r2SCAN gives interstitial H in Zr3N4 in Pnma an effective volume of one added hydrogen atom of 3.4 Å^3 and a ΔM_tot of the cell on adding one H atom of 0.00 μB.